HSEsol run on SrVO3 (space group P21/m), (010) surface, 4.0 Å film finished: surface electron affinity χ = 1.30 eV
rVV10 run on MgS2O6 (space group R3) finished: lowest optical phonon frequency at Γ (imaginary shown as negative) = 115.5 cm^-1
r2SCAN run on ScGaAl2O6 (space group Pna2_1) finished: atomic volume = 10.2 A^3/atom
r2SCAN run on HfTiAsP (space group P-6m2) finished: Hf 5d PDOS per atom integrated over occupied states = 3.2, Ti 3d PDOS per atom integrated over occupied states = 3.0, occupied Ti 3d band centre relative to EF = -2.53 eV, As 4s PDOS per atom integrated over occupied states = 1.6, occupied As 4s band centre relative to EF = -11.44 eV, As 4p PDOS per atom integrated over occupied states = 3.8
SOGGA run on HfAg4 (space group I4/mmm) finished: electronic density of states near the Fermi level (within about 0.4 eV) = 0.514 states/eV per atom
PBEsol run on NaBaCdAs (space group P4/nmm) finished: lowest optical phonon frequency at Γ (imaginary shown as negative) = 30.67 cm^-1
PBEsol run on Cs2MnCdBr6 (space group P-3m1), SL with (m, n) = (1, 1) finished: atomic volume = 32.6 A^3/atom
r2SCAN+rVV10 run on ZnIn2SnSb4 (space group I-42m), at 300 K finished: percentage ratio of third-order to harmonic forces under classical thermal sampling = 19, percentage of the inverse lifetime of heat-carrying phonons due to four-phonon collisions = 20, percentage of lattice thermal conductivity from wave-like tunnelling = 1
HSE06 run on PtBi2SnO6 (space group R3) finished: calculated energy gap = 0.00 eV
r2SCAN run on Ti3SiC2/CdS (10-10) contact finished: interfacial energy = -1.55 J m-2
HSE06 run on Y2Sc3In2N7 (space group R3m), -3% biaxial strain in the (0001) plane finished: lowest optical phonon frequency at Γ (imaginary shown as negative) = 68.01 cm^-1
r2SCAN run on La3BeSbS7 (space group P6_3) finished: minimum beryllium–sulfur bond distance d_min = 2.14 Å, minimum antimony–sulfur bond distance d_min = 2.51 Å, minimum lanthanum–sulfur bond distance d_min = 2.80 Å
r2SCAN and r2SCAN+rVV10 run on CsSmSiS4 (space group P2_12_12_1) finished: n (E ∥ a) = 2.165, refractive index for light polarized along the b axis = 2.123, refractive index for polarisation parallel to the c-axis = 1.954
r2SCAN run on TaS2/diamond (111) contact finished: interfacial energy = 3.62 J m-2
r2SCAN run on V5Cr (space group P63/mmc), (10-10) surface, 12.8 Å film finished: workfunction = 4.25 eV
r2SCAN+rVV10 run on Pa2N3Cl (space group C2/m), at 300 K finished: percentage ratio of third-order to harmonic forces under classical thermal sampling = 11, percentage of the inverse lifetime of heat-carrying phonons due to four-phonon collisions = 6, percentage of lattice thermal conductivity from wave-like tunnelling = 3
HSE06 run on Cu2SiS3 (space group Cmc2_1), -1% equibiaxial strain in (001) finished: lowest optical phonon frequency at Γ (imaginary shown as negative) = 66.87 cm^-1
r2SCAN + SOC run on Cu2GaAlTe4 (space group I-42m) (remark: The undoped crystal's own electrons and holes change the coefficient by 10 μV/K or more up to 10¹⁸ per cm³ at 600 K and up to 10¹⁹ at 900 K, and the second set's often at heavier doping and lower temperature too. Those values, of which some even have their sign reversed, hang on the gap, and on giving electrons and holes the same relaxation time. r2SCAN usually makes a gap too narrow. HSE06 gives these bands a gap of 0.88 eV) finished: thermopower of the undoped material at 300 K assuming DOS-proportional scattering = -350 μV/K, thermopower of the undoped material at 600 K assuming DOS-proportional scattering = -269 μV/K, thermopower of the undoped material at 900 K assuming DOS-proportional scattering = -204 μV/K
HSE06+D3(BJ) run on SOI2 (space group P2_1/m) (remark: without LO-TO splitting) finished: ω_max(Γ) = 1216 cm^-1
r2SCAN run on BaOsH9 (space group P63/mmc) finished: unscreened Drude plasma frequency ħω_p = 2.24 eV, smallest eigenvalue of the unscreened plasma frequency tensor = 0.97 eV, lowest-energy plasmon = 2.01 eV, interband absorption onset energy = 0.73 eV, transparency window width above the plasmon energy = 3.58 eV, solar energy absorption of an opaque layer = 70 %
r2SCAN run on Sr2ScPuO6 (space group P21/c) finished: Pu local moment = 2.72 μB
r2SCAN run on Ho2CuB4O10 (space group P2_1/c), for T = 300 K finished: phonon thermal conductivity = 7.6 W m-1 K-1, kL (no isotope scattering) = 7.7 W m-1 K-1, κL at 100 nm grain size = 4.5 W m-1 K-1, lattice thermal diffusivity (D_lat) = 2.8 mm²/s, isochoric heat capacity per unit volume = 2.73 MJ/(m³ K), heat-capacity-weighted anharmonic linewidth (% of frequency) = 1.2
HSE06 run on tetragonal ZrO2, point defect Ca_Zr (remark: further charges may be stable) finished: (0/−2) thermodynamic transition level above the valence band edge = 1.40 eV, (0/−2) thermodynamic transition level below the conduction band edge = 4.31 eV
r2SCAN run on CsAsF6 (space group R-3) finished: energy above the convex hull = 0.0 meV per atom, energy of cohesion = 3.77 eV per atom, crystal density = 3.94 g/cm^3